Calculated properties

RbKZnO2 (I4mm); GGA-PBEsol; unit cell volume: 212.7 Å³; number of formula units Z: 2
orthorhombic Gd<sub>2</sub>B<sub>3</sub>C<sub>2</sub> (Cmmm); r²SCAN; unit cell volume (Z = 2): 174.4 Å³; volume per atom: 12.45 Å³
tetragonal EuAgSF (P4/nmm); r²SCAN; unit cell volume: 146.9 Å³; number of atoms in the cell: 8
orthorhombic Ga<sub>5</sub>AlSb<sub>6</sub> (Pmm2); GGA-PBEsol; unit cell volume: 343.5 Å³; number of atoms in the cell: 12; volume per atom: 28.62 Å³